Simulation summary

At the DFT-r2SCAN level, V2Rh3 in Immm (12 GPa) (remark: without LO-TO splitting) shows a highest optical phonon frequency at Γ of 289 cm^-1.